DFT results

At the r2SCAN+rVV10 level, ordered SrBr₀.₅Cl₁.₅ (No. 224) shows an atomic volume of 29.3 Å^3/atom.